Simulation summary

compound, symmetry, method, result, expt.
HgCuSCl, Pmma, r2SCAN+rVV10 shifted to the HSE06 gap, refractive index at long wavelengths 2.39; electronic permittivity 5.69; refractive index at 589 nm 2.61; birefringence at long wavelengths 0.281; birefringence at 589 nm 0.461; onset of direct absorption at 1 per μm 2.27 eV, -
PdMnAsO6, C2/c, r2SCAN+U shifted to the HSE06 gap, refractive index at long wavelengths 2.70; electronic permittivity 7.27; refractive index at 589 nm 3.10; birefringence at long wavelengths 0.194; birefringence at 589 nm 0.246; onset of direct absorption at 1 per μm 1.60 eV, -
Sc2CeK3S6, C2/m, r2SCAN shifted to the HSE06 gap, refractive index at long wavelengths 2.05; electronic permittivity 4.22; refractive index at 589 nm 2.12; birefringence at long wavelengths 0.109; birefringence at 589 nm 0.130; onset of direct absorption at 1 per μm 2.80 eV, -
Ra2KIO6, Fm-3m, r2SCAN shifted to the HSE06 gap, refractive index at long wavelengths 1.83; electronic permittivity 3.36; refractive index at 589 nm 1.86; Abbe number 51; onset of direct absorption at 1 per μm 5.55 eV; calculated onset above band gap 0.86 eV, -
glaserite-type V2LuK3O8, -, r2SCAN shifted to the HSE06 gap, refractive index at long wavelengths 1.84; electronic permittivity 3.39; refractive index at 589 nm 1.88; birefringence at long wavelengths 0.068; birefringence at 589 nm 0.071; Abbe number 29, -
CaSrSi, P4/nmm, r2SCAN shifted to the HSE06 gap, refractive index at long wavelengths 3.40; electronic permittivity 11.5; refractive index at 589 nm 4.34; birefringence at long wavelengths 0.250; birefringence at 589 nm 0.983; onset of direct absorption at 1 per μm 1.11 eV, -
Mo2VNaO8, C2/m, r2SCAN+U shifted to the HSE06 gap, refractive index at long wavelengths 2.01; electronic permittivity 4.05; refractive index at 589 nm 2.10; birefringence at long wavelengths 0.009; birefringence at 589 nm 0.056; onset of direct absorption at 1 per μm 2.65 eV, -
C12H11Cl2HgNOS, P-1, r2SCAN+rVV10 shifted to the HSE06 gap, refractive index at long wavelengths 1.87; electronic permittivity 3.49; refractive index at 589 nm 1.93; birefringence at long wavelengths 0.243; birefringence at 589 nm 0.281; Abbe number 19, -
Rb3K(O2)4, I-42m, r2SCAN shifted to the HSE06 gap, refractive index at long wavelengths 1.48; electronic permittivity 2.20; refractive index at 589 nm 1.53; birefringence at long wavelengths 0.071; birefringence at 589 nm 0.070; onset of direct absorption at 1 per μm 2.61 eV, -
Y2Ge2O7, P-1, r2SCAN shifted to the HSE06 gap, refractive index at long wavelengths 1.84; electronic permittivity 3.38; refractive index at 589 nm 1.86; birefringence at long wavelengths 0.022; birefringence at 589 nm 0.023; Abbe number 50, Y2Ge2O7 (P41212): refractive index 1.84
SnUTl2S4, P2/m, r2SCAN+rVV10 shifted to the HSE06 gap, refractive index at long wavelengths 2.93; electronic permittivity 8.57; refractive index at 589 nm 3.41; birefringence at long wavelengths 0.127; birefringence at 589 nm 0.555; onset of direct absorption at 1 per μm 1.91 eV, -
C10H16CuIN4S2, C2/c, r2SCAN+rVV10 shifted to the HSE06 gap, refractive index at long wavelengths 1.81; electronic permittivity 3.28; refractive index at 589 nm 1.86; birefringence at long wavelengths 0.286; birefringence at 589 nm 0.332; Abbe number 21, -
GaInTl2I4, P2/m, r2SCAN+rVV10 shifted to the HSE06 gap, refractive index at long wavelengths 2.57; electronic permittivity 6.60; refractive index at 589 nm 2.89; birefringence at long wavelengths 0.005; birefringence at 589 nm 0.007; onset of direct absorption at 1 per μm 2.18 eV, -
Tl2NiHfO6, R3, r2SCAN+U shifted to the HSE06 gap, refractive index at long wavelengths 2.32; electronic permittivity 5.40; refractive index at 589 nm 2.53; birefringence at long wavelengths 0.169; birefringence at 589 nm 0.221; onset of direct absorption at 1 per μm 2.19 eV, -
RbSeH·H2O, Cmc21, r2SCAN+rVV10 shifted to the HSE06 gap, refractive index at long wavelengths 1.72; electronic permittivity 2.96; refractive index at 589 nm 1.76; birefringence at long wavelengths 0.026; birefringence at 589 nm 0.030; Abbe number 26, -
ScAsSe, Pnma, r2SCAN shifted to the HSE06 gap, refractive index at long wavelengths 4.16; electronic permittivity 17.3; refractive index at 589 nm 4.59; birefringence at long wavelengths 0.709; birefringence at 589 nm 1.098; onset of direct absorption at 1 per μm 1.11 eV, -
PbHg2F8, I-42m, r2SCAN shifted to the HSE06 gap, refractive index at long wavelengths 1.80; electronic permittivity 3.23; refractive index at 589 nm 1.87; birefringence at long wavelengths 0.001; birefringence at 589 nm 0.004; onset of direct absorption at 1 per μm 2.82 eV, -
TcO3F, P2_1/c, r2SCAN+rVV10 shifted to the HSE06 gap, refractive index at long wavelengths 2.22; electronic permittivity 4.91; refractive index at 589 nm 2.32; birefringence at long wavelengths 0.338; birefringence at 589 nm 0.403; Abbe number 16, -
Pb2Te3, C2/c, r2SCAN shifted to the HSE06 gap + spin-orbit coupling, refractive index at long wavelengths 4.76; electronic permittivity 22.6; refractive index at 589 nm 4.49; birefringence at long wavelengths 0.530; birefringence at 589 nm 0.593; onset of direct absorption at 1 per μm 0.60 eV, -
ZrBr2, R3m, r2SCAN+rVV10 shifted to the HSE06 gap, refractive index at long wavelengths 2.99; electronic permittivity 8.96; refractive index at 589 nm 4.43; birefringence at long wavelengths 0.942; birefringence at 589 nm 2.474; onset of direct absorption at 1 per μm 1.91 eV, -
VNaRb2Br6, Fm-3m, r2SCAN+U+rVV10 shifted to the HSE06 gap, refractive index at long wavelengths 1.83; electronic permittivity 3.34; refractive index at 589 nm 1.90; onset of direct absorption at 1 per μm 2.65 eV; calculated onset above band gap 0.07 eV; onset of direct absorption at 10 per μm 4.41 eV, -
C2H5CuINS, P31c, r2SCAN+rVV10 shifted to the HSE06 gap, refractive index at long wavelengths 1.95; electronic permittivity 3.80; refractive index at 589 nm 2.04; birefringence at long wavelengths 0.130; birefringence at 589 nm 0.155; onset of direct absorption at 1 per μm 3.07 eV, -
BiOF, Pbcm, r2SCAN shifted to the HSE06 gap + spin-orbit coupling, refractive index at long wavelengths 2.16; electronic permittivity 4.67; refractive index at 589 nm 2.23; birefringence at long wavelengths 0.119; birefringence at 589 nm 0.133; Abbe number 24, "BiOF (zavaritskite, P4/nmm): refractive index 2.213 (at 589 nm)"
Bi3Se5O14F, P2_1, r2SCAN shifted to the HSE06 gap, refractive index at long wavelengths 1.97; electronic permittivity 3.90; refractive index at 589 nm 2.03; birefringence at long wavelengths 0.038; birefringence at 589 nm 0.042; Abbe number 27, -
Cu2CdSiSe4, I-42m, r2SCAN shifted to the HSE06 gap, refractive index at long wavelengths 2.74; electronic permittivity 7.51; refractive index at 589 nm 3.00; birefringence at long wavelengths 0.048; birefringence at 589 nm 0.076; onset of direct absorption at 1 per μm 1.55 eV, -
scheelite-type BiLiF4, -, r2SCAN shifted to the HSE06 gap, refractive index at long wavelengths 1.68; electronic permittivity 2.84; refractive index at 589 nm 1.71; birefringence at long wavelengths 0.021; birefringence at 589 nm 0.021; Abbe number 44, -
BaSnS2, Pmc21, r2SCAN+rVV10 shifted to the HSE06 gap, refractive index at long wavelengths 2.81; electronic permittivity 7.87; refractive index at 589 nm 3.05; birefringence at long wavelengths 0.413; birefringence at 589 nm 0.819; onset of direct absorption at 1 per μm 1.31 eV, -
Ca2LuRuO6, P21/c, r2SCAN shifted to the HSE06 gap, refractive index at long wavelengths 2.27; electronic permittivity 5.13; refractive index at 589 nm 2.42; birefringence at long wavelengths 0.030; birefringence at 589 nm 0.059; onset of direct absorption at 1 per μm 2.88 eV, -
TlSc3B4O12, R32, r2SCAN shifted to the HSE06 gap, refractive index at long wavelengths 1.92; electronic permittivity 3.70; refractive index at 589 nm 1.98; birefringence at long wavelengths 0.111; birefringence at 589 nm 0.136; Abbe number 18, -
InMnCuTe3, Cm, r2SCAN+rVV10 shifted to the HSE06 gap, refractive index at long wavelengths 2.97; electronic permittivity 8.83; refractive index at 589 nm 3.57; birefringence at long wavelengths 0.099; birefringence at 589 nm 0.482; onset of direct absorption at 1 per μm 1.64 eV, -
Mo6FeSe8, P1, r2SCAN shifted to the HSE06 gap, refractive index at long wavelengths 4.90; electronic permittivity 24.0; refractive index at 589 nm 4.04; birefringence at long wavelengths 0.676; birefringence at 589 nm 0.677; onset of direct absorption at 1 per μm 0.50 eV, -
Sr4Mg3F14, P-62m, r2SCAN shifted to the HSE06 gap, refractive index at long wavelengths 1.45; electronic permittivity 2.11; refractive index at 589 nm 1.46; birefringence at long wavelengths 0.005; birefringence at 589 nm 0.005; Abbe number 110, -